Calculated properties

orthorhombic BaSeI [Immm]; sX-LDA; calculated direct band gap: 2.671 eV
rhombohedral Cs$_3$Rb$_4$NaCl$_8$ [R-3m]; r2SCAN+rVV10; average volume per atom: 36.1 Å³ per atom